Calculations on calcium iron nitride (Ca$_{11}$Fe$_2$N$_{10}$) in Cm, monoclinic with r2SCAN yield a stiffness coefficient c$_{44}$ of 27.5 GPa, a stiffness coefficient c$_{55}$ of 16.9 GPa, a stiffness coefficient c$_{66}$ of 31.0 GPa, a stiffness coefficient c$_{15}$ of -8.2 GPa, a stiffness coefficient c$_{25}$ of -5.5 GPa and a stiffness coefficient c$_{35}$ of -3.7 GPa.

Calculations on LaVS3 in Pnma with r2SCAN yield a stiffness coefficient c$_{11}$ of 137 GPa, a stiffness coefficient c$_{12}$ of 56.5 GPa, a stiffness coefficient c$_{13}$ of 66.4 GPa, a stiffness coefficient c$_{22}$ of 169 GPa, a stiffness coefficient c$_{23}$ of 51.5 GPa and a stiffness coefficient c$_{33}$ of 158 GPa.

With r2SCAN, we obtain for Fe$_3$Co$_2$Ir$_3$ intermetallic in Pmmm, orthorhombic a stiffness coefficient c$_{44}$ of 155 GPa, a stiffness coefficient c$_{55}$ of 152 GPa and a stiffness coefficient c$_{66}$ of 45.9 GPa.

With r2SCAN, we obtain for scandium rhodium antimonide (Sc$_6$RhSb$_2$) in P-62m, hexagonal a stiffness coefficient c$_{11}$ of 141 GPa, a stiffness coefficient c$_{12}$ of 55.9 GPa, a stiffness coefficient c$_{13}$ of 55.5 GPa, a stiffness coefficient c$_{33}$ of 116 GPa and a stiffness coefficient c$_{44}$ of 52.9 GPa.

Calculations on C$_2$H$_6$N$_4$O in P2$_1$/c, monoclinic with r2SCAN+rVV10 yield a stiffness coefficient c$_{44}$ of 13.0 GPa, a stiffness coefficient c$_{55}$ of 11.7 GPa, a stiffness coefficient c$_{66}$ of 6.9 GPa, a stiffness coefficient c$_{15}$ of 3.5 GPa, a stiffness coefficient c$_{25}$ of 6.0 GPa and a stiffness coefficient c$_{35}$ of 12.4 GPa.

With r2SCAN, we obtain for radium zinc molybdenum oxide (Ra$_2$ZnMoO$_6$) in Fm-3m, cubic a stiffness coefficient c$_{11}$ of 160 GPa, a stiffness coefficient c$_{12}$ of 120 GPa and a stiffness coefficient c$_{44}$ of 89.4 GPa.

Calculations on Ba3SrCa in Cmcm with r2SCAN yield a stiffness coefficient c$_{44}$ of 9.6 GPa, a stiffness coefficient c$_{55}$ of 1.9 GPa and a stiffness coefficient c$_{66}$ of 9.1 GPa.

Calculations on TbNi2Si2 in I4/mmm with r2SCAN yield a stiffness coefficient c$_{11}$ of 255 GPa, a stiffness coefficient c$_{12}$ of 75.1 GPa, a stiffness coefficient c$_{13}$ of 106 GPa, a stiffness coefficient c$_{33}$ of 238 GPa, a stiffness coefficient c$_{44}$ of 92.2 GPa and a stiffness coefficient c$_{66}$ of 61.2 GPa.

With r2SCAN, we obtain for CaMg2Pt2 in I4/mmm a stiffness coefficient c$_{11}$ of 104 GPa, a stiffness coefficient c$_{12}$ of 55.3 GPa, a stiffness coefficient c$_{13}$ of 69.0 GPa, a stiffness coefficient c$_{33}$ of 153 GPa, a stiffness coefficient c$_{44}$ of 22.8 GPa and a stiffness coefficient c$_{66}$ of 37.9 GPa.

Calculations on SrCa2Cu2Ge2 in R-3m with r2SCAN yield a stiffness coefficient c$_{11}$ of 108 GPa, a stiffness coefficient c$_{12}$ of 23.8 GPa, a stiffness coefficient c$_{13}$ of 27.3 GPa, a stiffness coefficient c$_{33}$ of 37.4 GPa, a stiffness coefficient c$_{44}$ of 28.7 GPa and a stiffness coefficient c$_{14}$ of 3.0 GPa.

With r2SCAN, we obtain for lanthanum rhodium phosphide (LaRh$_3$P) in I4mm, tetragonal a stiffness coefficient c$_{11}$ of 230 GPa, a stiffness coefficient c$_{12}$ of 114 GPa, a stiffness coefficient c$_{13}$ of 143 GPa, a stiffness coefficient c$_{33}$ of 213 GPa, a stiffness coefficient c$_{44}$ of 42.2 GPa and a stiffness coefficient c$_{66}$ of 77.4 GPa.

Calculations on gittinsite (CaZrSi$_2$O$_7$) with r2SCAN yield a stiffness coefficient c$_{11}$ of 273 GPa, a stiffness coefficient c$_{12}$ of 89.9 GPa, a stiffness coefficient c$_{13}$ of 108 GPa, a stiffness coefficient c$_{22}$ of 208 GPa, a stiffness coefficient c$_{23}$ of 125 GPa and a stiffness coefficient c$_{33}$ of 225 GPa.

Calculations on CaAu$_2$Sn$_2$ intermetallic in C2/m, monoclinic with r2SCAN yield a stiffness coefficient c$_{11}$ of 108 GPa, a stiffness coefficient c$_{12}$ of 51.7 GPa, a stiffness coefficient c$_{13}$ of 60.3 GPa, a stiffness coefficient c$_{22}$ of 96.8 GPa, a stiffness coefficient c$_{23}$ of 55.3 GPa and a stiffness coefficient c$_{33}$ of 110 GPa.

Calculations on Mg2PSe in R3m with r2SCAN yield a stiffness coefficient c$_{11}$ of 133 GPa, a stiffness coefficient c$_{12}$ of 50.3 GPa, a stiffness coefficient c$_{13}$ of 24.5 GPa, a stiffness coefficient c$_{33}$ of 143 GPa, a stiffness coefficient c$_{44}$ of 28.6 GPa and a stiffness coefficient c$_{14}$ of 1.2 GPa.

With r2SCAN, we obtain for cadmium beryllium selenide (CdBeSe$_2$) in Cm, monoclinic a stiffness coefficient c$_{11}$ of 112 GPa, a stiffness coefficient c$_{12}$ of 30.1 GPa, a stiffness coefficient c$_{13}$ of 45.8 GPa, a stiffness coefficient c$_{22}$ of 98.5 GPa, a stiffness coefficient c$_{23}$ of 46.3 GPa and a stiffness coefficient c$_{33}$ of 112 GPa.

Calculations on C24H32CuN8O4S2 in P-1 with r2SCAN+rVV10 yield a stiffness coefficient c$_{45}$ of 0.2 GPa, a stiffness coefficient c$_{46}$ of 0.5 GPa and a stiffness coefficient c$_{56}$ of 2.1 GPa.

With r2SCAN+rVV10, we obtain for Ti2TaS6 in C2/m a stiffness coefficient c$_{46}$ of 27.9 GPa.

With r2SCAN+U+rVV10, we obtain for cesium iron oxide (Cs$_4$FeO$_3$) in P-1, triclinic a stiffness coefficient c$_{44}$ of 7.3 GPa, a stiffness coefficient c$_{55}$ of 10.2 GPa, a stiffness coefficient c$_{66}$ of 11.6 GPa, a stiffness coefficient c$_{14}$ of 1.8 GPa, a stiffness coefficient c$_{15}$ of 4.8 GPa and a stiffness coefficient c$_{16}$ of -3.6 GPa.

With r2SCAN, we obtain for Fe$_5$Co$_6$Ga intermetallic in Immm, orthorhombic a stiffness coefficient c$_{44}$ of 151 GPa, a stiffness coefficient c$_{55}$ of 80.2 GPa and a stiffness coefficient c$_{66}$ of 152 GPa.

Calculations on Mg5InGa6 in Immm with r2SCAN yield a stiffness coefficient c$_{44}$ of 13.6 GPa, a stiffness coefficient c$_{55}$ of 23.0 GPa and a stiffness coefficient c$_{66}$ of 17.0 GPa.

Calculations on C$_{16}$H$_{12}$CdCl$_2$N$_4$O$_2$ in C2/c, monoclinic with r2SCAN+rVV10 yield a stiffness coefficient c$_{46}$ of -0.5 GPa.

Calculations on sillenite-type Bi$_{12}$VO$_{20}$ with r2SCAN+U yield a stiffness coefficient c$_{11}$ of 101 GPa, a stiffness coefficient c$_{12}$ of 28.2 GPa and a stiffness coefficient c$_{44}$ of 24.5 GPa.

Calculations on C$_{10}$H$_{18}$CdO$_9$ in C2/c, monoclinic with r2SCAN+rVV10 yield a stiffness coefficient c$_{46}$ of -0.5 GPa.

Calculations on Np(IO$_3$)$_4$ in P4$_2$/n, tetragonal with r2SCAN+rVV10 (remark: elastically unstable) yield a stiffness coefficient c$_{16}$ of -3.0 GPa.

With r2SCAN, we obtain for NiSbAs in Pmn2$_1$, orthorhombic a stiffness coefficient c$_{44}$ of 77.7 GPa, a stiffness coefficient c$_{55}$ of 70.9 GPa and a stiffness coefficient c$_{66}$ of 45.8 GPa.

With r2SCAN, we obtain for Ca$_3$La intermetallic in P4/nmm, tetragonal a stiffness coefficient c$_{11}$ of 41.1 GPa, a stiffness coefficient c$_{12}$ of 0.7 GPa, a stiffness coefficient c$_{13}$ of 15.0 GPa, a stiffness coefficient c$_{33}$ of 26.9 GPa, a stiffness coefficient c$_{44}$ of 17.5 GPa and a stiffness coefficient c$_{66}$ of 4.6 GPa.

Calculations on SiTe in Cmc2$_1$, orthorhombic with r2SCAN+rVV10 yield a stiffness coefficient c$_{11}$ of 113 GPa, a stiffness coefficient c$_{12}$ of 21.0 GPa, a stiffness coefficient c$_{13}$ of 4.8 GPa, a stiffness coefficient c$_{22}$ of 27.2 GPa, a stiffness coefficient c$_{23}$ of 6.2 GPa and a stiffness coefficient c$_{33}$ of 102 GPa.

With r2SCAN, we obtain for Li$_2$PdAl intermetallic in F-43m, cubic a stiffness coefficient c$_{11}$ of 94.8 GPa, a stiffness coefficient c$_{12}$ of 62.5 GPa and a stiffness coefficient c$_{44}$ of 51.8 GPa.

Calculations on C24H22Br6N4O2Pt in P-1 with r2SCAN+rVV10 yield a stiffness coefficient c$_{11}$ of 16.8 GPa, a stiffness coefficient c$_{12}$ of 10.1 GPa, a stiffness coefficient c$_{13}$ of 12.5 GPa, a stiffness coefficient c$_{22}$ of 35.7 GPa, a stiffness coefficient c$_{23}$ of 13.5 GPa and a stiffness coefficient c$_{33}$ of 22.6 GPa.

Calculations on silver aluminum tin telluride (AgAlSnTe$_4$) in I-4, tetragonal with r2SCAN+rVV10 and r2SCAN yield a stiffness coefficient c$_{11}$ of 42.6 GPa, a stiffness coefficient c$_{12}$ of 19.4 GPa, a stiffness coefficient c$_{13}$ of 26.8 GPa, a stiffness coefficient c$_{33}$ of 44.6 GPa, a stiffness coefficient c$_{44}$ of 22.7 GPa and a stiffness coefficient c$_{66}$ of 18.7 GPa.

Calculations on lanthanum scandium sulfide (LaScS$_3$) in Pnma, orthorhombic with r2SCAN yield a stiffness coefficient c$_{44}$ of 31.1 GPa, a stiffness coefficient c$_{55}$ of 42.8 GPa and a stiffness coefficient c$_{66}$ of 49.7 GPa.

With r2SCAN, we obtain for strontium nitride (SrN$_2$) in I4/mmm, tetragonal a stiffness coefficient c$_{11}$ of 120 GPa, a stiffness coefficient c$_{12}$ of 52.9 GPa, a stiffness coefficient c$_{13}$ of 17.5 GPa, a stiffness coefficient c$_{33}$ of 283 GPa, a stiffness coefficient c$_{44}$ of 17.0 GPa and a stiffness coefficient c$_{66}$ of 57.2 GPa.